Simulation summary

Rh9MnTi2 (P4/mmm); r2SCAN; 11 component of the elastic stiffness tensor in Voigt notation: 356 GPa; 12 component of the elastic stiffness tensor in Voigt notation: 181 GPa; 13 component of the elastic stiffness tensor in Voigt notation: 182 GPa; 33 component of the elastic stiffness tensor in Voigt notation: 356 GPa; 44 component of the elastic stiffness tensor in Voigt notation: 170 GPa; 66 component of the elastic stiffness tensor in Voigt notation: 172 GPa
C8H5F (P21); r2SCAN+rVV10; 46 component of the elastic stiffness tensor in Voigt notation: -1.0 GPa
Co3Na5F14 (P21/c); r2SCAN+U; 46 component of the elastic stiffness tensor in Voigt notation: 1.0 GPa
Ga8Co4Ca (I4/mmm); r2SCAN; 11 component of the elastic stiffness tensor in Voigt notation: 214 GPa; 12 component of the elastic stiffness tensor in Voigt notation: 59.0 GPa; 13 component of the elastic stiffness tensor in Voigt notation: 53.1 GPa; 33 component of the elastic stiffness tensor in Voigt notation: 216 GPa; 44 component of the elastic stiffness tensor in Voigt notation: 65.1 GPa; 66 component of the elastic stiffness tensor in Voigt notation: 56.7 GPa